DFT results

Formula, Symmetry, Theory, Remark, Result
Au3Ag, "Pmm2, No. 25", EAM (force field), -, volume of the conventional unit cell (4 atoms) 67.56 Å³
Be2SbO2, "P21/c, No. 14", r2SCAN+rVV10, -, volume of the conventional unit cell 300.8 Å³; number of formula units Z 4
Ni2FeF6, "P42/mnm, No. 136", r2SCAN+U, -, volume of the conventional unit cell 206.6 Å³; number of atoms in the cell 18
SrCaBr4, P2/m, LDA, -, volume of the conventional unit cell (6 atoms) 187.9 Å³
KAu, "Pm-3m, No. 221", PBEsol, -, volume of the conventional unit cell 58.13 Å³; number of formula units Z 1; volume per atom 29.06 Å³
C2Si3, "Cm, No. 8", non-SCC DFTB (tight binding), -, volume of the conventional unit cell (20 atoms) 277.9 Å³
Au3InSnBi, "R3, No. 146", r2SCAN, -, "volume of the conventional unit cell (hexagonal axes, Z = 3) 420.4 Å³"
Ba2Sr2AsSbI2, "P2/m, No. 10", MACE-MPA-0 (machine-learned potential), -, volume of the conventional unit cell 335.2 Å³; number of atoms in the cell 8
MoRu7, "Cmm2, No. 35", PBEsol, -, volume of the conventional unit cell 216.8 Å³; number of atoms in the cell 16
Fe, Fm-3m, PBEsol, doubtful, volume of the conventional unit cell (4 atoms) 39.40 Å³; volume per atom 9.851 Å³
γ′-TiNi3, -, SevenNet-l3i5 (machine-learned potential), -, volume of the conventional unit cell (4 atoms) 46.90 Å³
PrCr9Cd2, "R-3m, No. 166", PBE, -, volume of the conventional unit cell (hexagonal axes) 535.7 Å³; number of formula units Z 3
ordered Sn0.5Si0.5, "Pmma, No. 51", PET-OMAD-S (machine-learned potential), -, volume of the conventional unit cell 106.6 Å³; number of atoms in the cell 4; volume per atom 26.65 Å³
Hf3Si3N8, "Imm2, No. 44", PBE, -, volume of the conventional unit cell 328.7 Å³; number of atoms in the cell 28; volume per atom 11.74 Å³
YTeF, "C2/m, No. 12", PBEsol, -, volume of the conventional unit cell (Z = 4) 283.6 Å³
La2OS2, "P21/c, No. 14", PBEsol, -, volume of the conventional unit cell 437.7 Å³; number of atoms in the cell 20